{"compound": "Ti in Cu at 400 K", "method": "DFT (r2SCAN)", "GB segregation free energy [eV]": -0.446, "ΔE_seg (deepest site) [eV]": -0.527, "change in crystal volume due to one solute atom [Å^3]": 5.16}
{"compound": "Au in the Al matrix (T = 600 K)", "method": "DFT (r2SCAN)", "GB segregation free energy [eV]": -0.470, "ΔE_seg (deepest site) [eV]": -0.527, "change in crystal volume due to one solute atom [Å^3]": 0.616}